[DFT-r2SCAN] rhombohedral Pb3 Sn1 Te4 in R-3m, Sb-on-Te substitution (Sb_Te) (next to 3 Pb and 3 Sn), 1 in 16: doped-site bond distance d_avg, averaged over the 6 nearest neighbours = 3.148 Å
[DFT-r2SCAN] orthorhombic Ba1 Mg1 in Imma: imaginary part of the interband dielectric function at 3 eV = 7.0, imaginary part of the interband dielectric function at 5 eV = 1.8
[HISS+SOC] ZrTe2 in P63mc, Y substituting for Zr, 12.5% Y: DOS near E_F (about ±0.4 eV) = 0.136 states/eV per atom
[DFT-r2SCAN] rhombohedral Ba4 O12 Ru2 W1 in R3m: n(Ba 5p) per atom summed over filled states = 5.9, occupied Ba 5p band centre relative to the VBM = -11.30 eV, n(Ru 4d) per atom summed over filled states = 5.6, occupied Ru 4d band centre relative to the VBM = -4.43 eV, n(W 5d) per atom summed over filled states = 3.1, occupied W 5d band centre relative to the VBM = -5.16 eV
[DFT-r2SCAN] Ti4Rh4Pt5 in I4/m: unscreened Drude plasma frequency ħω_p = 2.87 eV, minimum unscreened ħω_p over polarizations = 2.74 eV, lowest plasmon frequency = 11.64 eV, solar-weighted absorptance of an optically thick sample = 38 %, T_vis of a 10 nm film = 12 %, bandwidth of hyperbolic dispersion = 0.00 eV
[PET-OMAD-S+D3(BJ) (machine-learned potential)] rhombohedral ordered Cd0.6Hg0.4Se in R3m, on the lattice of Cd3Hg2S5: min. optical phonon freq. at Γ (imag. as negative) = -26.62 cm^-1
[SCAN] tetragonal Ca1 La2 Zn1 in P4mm: DOS near E_F (about ±0.2 eV) = 1.157 states/eV per atom, Fermi-surface average of v_F = 2.830 10⁵ m/s
[DFT-r2SCAN] Ga5AlN2P4 in Cm, S substituting for N (site 1 of 2), 1 in 6: unit-cell edge length a = 13.67 Å, cell length b = 3.706 Å, cell length c = 8.655 Å, doped-site bond distance d_avg, averaged over the 4 nearest neighbours = 2.425 Å, volumetric strain based on volume per atom = 3.536 %
[MS-PBEl] monoclinic C5 Fe1 S5 in C2/c (remark: doubtful: it includes the strain energy of another functional's geometry): formation energy = 0.68 eV per atom
[DFT-HSE06] orthorhombic Cd2 S3 Zn1 in Imm2, Li-on-Zn substitution (Li_Zn) (remark: further charges may be stable): (-1/+1) CTL above the VBM = 0.35 eV, (-1/+1) CTL below the CBM = 2.01 eV
[DFT-r2SCAN] tetragonal Ag1 Ba2 Ga1 in P4/mmm: average QTAIM atomic volume of Ba = 30.1 Å^3, average QTAIM atomic volume of Ag = 36.6 Å^3, average QTAIM atomic volume of Ga = 38.8 Å^3
[r2SCAN+D3(BJ)] rhombohedral Ba1 O6 Se2 in R3: mean atomic volume = 23.8 A^3/atom
[DFT-r2SCAN] triclinic Ba2 Cu1 O6 Te1 in P-1, (010) slab, Ba-terminated, with O beneath, from the bulk band edges: VBM depth below vacuum = 4.11 eV
[DFT-r2SCAN] SrBiO3 in R-3: frequency of the strongest IR mode = 447 cm^-1, intensity of the strongest infrared line = 1513 km/mol, total IR intensity = 5125 km/mol, highest LO frequency of the IR-active modes = 557 cm^-1
[DFT-r2SCAN] tetragonal Ag5 Sr1 Y4 in P4/mmm: absorption cross section per particle volume (C_abs/V) for a small sphere immersed in water, 400 to 700 nm = 34 μm²/μm³, absorption cross section per particle volume (C_abs/V) for a small sphere immersed in water, 700 to 1350 nm = 7.5 μm²/μm³
[r2SCAN+SOC] orthorhombic Ge1 Se4 Sr2 in Ama2, electron transport: S (300 K, doping 1e+18 cm⁻³) = -395 uV/K, S (300 K, doping 1e+19 cm⁻³) = -205 uV/K, S (300 K, doping 1e+20 cm⁻³) = -65 uV/K
[HSE06+SOC] NaCl-type tin telluride: intrinsic S at T = 300 K (DOS scattering model) = 139 uV/K, intrinsic S at T = 600 K (DOS scattering model) = 96 uV/K, intrinsic S at T = 900 K (DOS scattering model) = 77 uV/K
[DFT-r2SCAN] rhombohedral Ba2 Nb1 S6 Sc1 in R-3m: band gap pressure coefficient = -45.5 meV/GPa, calculated derivative of the band gap with respect to ln V = 2.61 eV, calculated V(∂E_g^dir/∂V) = 2.61 eV, bulk modulus = 57.5 GPa
[DFT-r2SCAN] orthorhombic Ga4 La3 Pt4 in Immm: principal EFG component V_zz at the Ga site = 5.54 ×10²¹ V/m², gallium electric field gradient (EFG) asymmetry parameter = 0.49, Ga quadrupolar coupling magnitude = 22.9 MHz, highest zero-field quadrupole resonance frequency of the Ga nuclei = 11.9 MHz
[DFT-r2SCAN] cubic Ba1 Cu1 Ga1 in P213: Cu–Ga nearest-neighbor distance = 2.43 Å, Ba–Cu nearest-neighbor distance = 3.10 Å
[optB88-vdW] rhombohedral LaNiO3, Hf-on-Ni substitution (Hf_Ni), 25% Hf: DOS near E_F (about ±0.4 eV) = 0.214 states/eV per atom, electron spin polarization in an energy window around E_F = -2.85 %, net magnetic moment of the simulation cell (spin only) = 3.847 Bohr magnetons, maximum atom-resolved spin moment = 1.214 Bohr magnetons
[DFT-r2SCAN] orthorhombic Al8 Co2 Yb1 in Pbam: average QTAIM charge of Yb = 1.26 e, average QTAIM charge of Co = -4.58 e, average QTAIM charge of Al = 0.99 e
[DFT-r2SCAN] tetragonal Ge3 Ni12 V1 in P4/mmm: ε′(633 nm) = -14, ε″(633 nm) = 31
[r2SCAN shifted to the HSE06 gap] monoclinic O6 Rh1 Sr1 Y2 in P21/c: calculated energy difference ΔE (absorption onset minus band gap) = 0.01 eV, absorption threshold for vertical transitions at α = 10 μm⁻¹ = 2.02 eV, direct absorption coefficient at 589 nm = 10 per μm, η_max of an ideal 0.5 μm thick solar cell (direct transitions only) = 20.7 %
[DFT-r2SCAN] trigonal Cu2 Ir1 Sc3 in P-3m1: ε′(633 nm) = -0.45, ε″(633 nm) = 10
[DFT-HSE06] tetragonal Au1 Ba2 Cu1 O4 in P4/mmm: calculated energy gap for one spin direction = 1.08 eV
[DFT-r2SCAN] cubic Ag1 Ni6 Y12 in Im-3: elastic stiffness constant C11 = 82.9 GPa, elastic stiffness constant C12 = 41.7 GPa, elastic stiffness constant C44 = 22.2 GPa
[r2SCAN+rVV10] ScTe2 in P-3m1, (0001) surface: surface energy = 0.20 J m-2
[r2SCAN+rVV10 with HSE06 band edges] Cs3AsS4 in Pnma, P on S's site, site 8d at 0.17 0.59 0.96, in the growth that favours it most: formation energy (charge -1, Fermi level at VBM) = 4.77 eV
[r2SCAN with HSE06 band edges] Ag2TeS3 in Cc, Ag on Te's site: number of unpaired spins in charge state +2 = 1, number of unpaired spins in charge state +1 = 0.00, number of unpaired spins in charge state 0 = 1, number of unpaired spins in charge state -1 = 0.00, number of unpaired spins in charge state -2 = 1, number of unpaired spins in charge state -3 = 0.00
[r2SCAN+U] monoclinic Ba2 Ni3 O8 in C2/m, at 600 K: a-axis phonon thermal conductivity κ_ph = 3.3 W/(m K), lattice contribution to the b-axis thermal conductivity = 4.4 W/(m K), κ_ph ∥ c = 5.6 W/(m K)
[DFT-r2SCAN] orthorhombic Ag1 Ga2 In5 in Cmcm: unscreened Drude plasma frequency ħω_p = 7.06 eV, minimum unscreened ħω_p over polarizations = 6.12 eV, lowest plasmon frequency = 11.19 eV, Q_LSP (−ε′/ε″) at 633 nm = 1.9, solar-weighted absorptance of an optically thick sample = 13 %, T_vis of a 10 nm film = 14 %